compound; space group; functional; lightness in the CIE L*a*b* color space; redness (a*); CIE 1976 b* coordinate; chroma in the CIE L*a*b* colour space
MnWSrP2; I-4m2, #119; DFT-r2SCAN; 70; -2; 3; 4